DFT results

r²SCAN predicts that Sr2AuAl7 (P-4m2) has a B0 of 63 GPa.

r²SCAN gives IrCu8 (I4/mmm) a B0 of 181 GPa.

r²SCAN predicts that TaNb3W4 (Pmmm) has a B0 of 245 GPa.

r²SCAN gives NaGe2N3 (Cmc21) a B0 of 152 GPa.

r²SCAN+rVV10 gives Sr2TeS (P4/mmm) a B0 of 43 GPa.

r²SCAN gives CaCo2AlSi2 (Amm2) a B0 of 119 GPa.

GGA-PBEsol predicts that Ca2AuAl7 (P4mm) has a B0 of 70 GPa.

r²SCAN+U+rVV10 predicts that Cu2CoF8 (P-1) has a B0 of 58 GPa.

GGA-PBEsol gives K2NaNbO4 (I-4) a B0 of 32 GPa.

r²SCAN+rVV10 gives NaBr·2H2O (P21/c) a B0 of 20 GPa.

r²SCAN predicts that Rh4Al13 (C2/m) has a B0 of 135 GPa.

r²SCAN predicts that Zn2(HPO3)2·5H2O (P-1) has a B0 of 27 GPa.

GGA-PBEsol predicts that Mo3Rh2Ni (P-6m2) has a B0 of 275 GPa.

r²SCAN gives FePd4In (C2/m) a B0 of 162 GPa.

r²SCAN+rVV10 predicts that Sr2As (I4/mmm) has a B0 of 35 GPa.

r²SCAN gives Ag3Mg4Mo6O24 (P-1) a B0 of 66 GPa.